Calculated properties

Formula & Space group & System & Theory & Remark & Result \\
\hline
orthorhombic Ba$_{2}$Al$_{2}$O$_{5}$ & Imma, #74 & oxygen self-interstitial, at the defect's most favorable μ limit & r2SCAN with HSE06 band edges & further charges may be stable; The perfect crystal gains by a distortion that a defect or a carrier set off in another calculation, so it is probably unstable at 0 K, and these numbers are for the undistorted form & energy of formation for net charge -1 with the electron chemical potential at the VBM 1.96 eV; energy of formation for net charge -2 with the electron chemical potential at the VBM 3.50 eV \\
ordered Cs$_2$Rb$_{0.5}$Na$_{0.5}$Sb & P-6m2 & - & r2SCAN + SOC & - & valence-band spin-splitting energy 140 meV; conduction-band spin splitting 0.00 meV \\
hexagonal Y$_{3}$CoGa$_{3}$Ge$_{2}$ & P$\bar{6}$2m, #189 & - & r²SCAN & - & magnetic moment per atom 0.00 μB/atom \\
monoclinic In$_{2}$HfI$_{2}$Cl$_{4}$ & C2/m, #12 & - & r2SCAN+rVV10 shifted to the HSE06 gap & - & RI at 589 nm (vibration direction 37° from a) 2.11; n$_{b}$(589 nm) 2.30; n(589 nm) at 41° from c 2.42 \\
monoclinic PbNp$_{2}$Br$_{8}$ & C2/m, #12 & - & r2SCAN+rVV10 & - & magnetisation μ$_{0M}$ 0.27 T \\
trigonal Y$_{6}$ZnGe$_{2}$S$_{14}$ & P3, #143 & - & r²SCAN & signs depend on the cell's orientation & r$_{13}$^ion -2.12 pm/V; r$_{51}$^ion -0.64 pm/V; r$_{33}$^ion 0.26 pm/V; r$_{22}$^ion 0.15 pm/V; r$_{41}$^ion 0.05 pm/V; r$_{11}$^ion 0.03 pm/V \\
CoNi5 & Cmmm & - & r²SCAN & - & CIELAB lightness L* 86; redness (a*) 0.00; colour coordinate b* -1; colour coordinate C* (CIELAB) 1 \\
monoclinic La$_{2}$O$_{2}$(SO$_{4}$) & C2/c, #15 & oxygen-site fluorine, Wyckoff site 8f, x = 0.25, y = 0.49, z = 0.62 & HSE06 & - & donor level (+1/0) above E$_{v}$ 6.00 eV; donor level (+1/0) below E$_{c}$ 0.79 eV; acceptor level (0/-1) above E$_{v}$ 6.40 eV; acceptor level (0/-1) below E$_{c}$ 0.39 eV \\
Y3BiSe6 & P21/m & - & r2SCAN+rVV10 & - & volume 26.9 Å³ per atom \\
brookite TiO$_{2}$ & - & - & r²SCAN & - & mean net atomic charge of Ti from Bader analysis 2.37 e; mean net atomic charge of O from Bader analysis -1.18 e \\
trigonal Y$_{2}$Pt$_{12}$Si$_{7}$ & P$\bar{3}$, #147 & - & r²SCAN & - & compression modulus 198 GPa \\
Ho2Co2Al & Immm & - & r²SCAN & - & main component V$_{zz}$ of the EFG tensor at Co 1.37 ×10²¹ V/m²; EFG asymmetry parameter η at the Co site 0.39; absolute value of the nuclear quadrupole coupling constant of cobalt 13.9 MHz; highest Co NQR frequency 2.92 MHz; main component V$_{zz}$ of the EFG tensor at Al 2.61 ×10²¹ V/m²; EFG asymmetry parameter η at the Al site 0.78 \\